DFT results

crystal	space group	theory	remark	ratio of bulk modulus to shear modulus	compressional wave velocity [km s⁻¹]	transverse acoustic velocity [km s⁻¹]	average elastic wave velocity v_m [km s⁻¹]	Debye temperature T_D [K]	glass limit of κ_lat [W/(m·K)]
V2ZrBaO8	P-3m1, no. 164	r2SCAN meta-GGA	-	2.36	5.38	2.80	3.13	365	0.93
RbBSe3	P21/c, no. 14	r2SCAN+rVV10	-	1.79	2.82	1.60	1.77	177	0.38
Y4SbTeSe2	P2/m, no. 10	r2SCAN+rVV10	metallic, and in good metals electrons carry most of the heat	1.81	4.66	2.63	2.92	292	0.62
In3AuAgPtY3	P-6, no. 174	r2SCAN meta-GGA	metallic, and in good metals electrons carry most of the heat	2.13	4.05	2.17	2.43	256	0.59
Rh8Mg3La	R3m, no. 160	r2SCAN meta-GGA	metallic, and in good metals electrons carry most of the heat	3.31	5.05	2.34	2.64	307	0.83
AlPt5	Cmmm, no. 65	r2SCAN meta-GGA	metallic, and in good metals electrons carry most of the heat	3.19	4.39	2.06	2.32	281	0.78
rock-salt strontium monoselenide	-	r2SCAN+rVV10	-	1.51	4.40	2.61	2.89	275	0.55
Tl4Ba	C2/m, no. 12	r2SCAN meta-GGA	metallic, and in good metals electrons carry most of the heat	2.84	2.17	1.06	1.19	111	0.24